Computed values

## ThZrNbSb (Cmcm)
r²SCAN results
M$_{tot}$ per f.u.: 0.00 Bohr magnetons

## ScMnGe (Pnma)
HSE06 results
remark: not the ground state
M$_{tot}$ per f.u.: 3.93 Bohr magnetons

## Be2AlTe2Cl3 (C2)
r2SCAN+rVV10 results
M$_{tot}$ per f.u.: 0.00 Bohr magnetons

## Pt$_2$Te (P6$_3$/mmc)
r2SCAN+rVV10 results
M$_{tot}$ per f.u.: 0.00 Bohr magnetons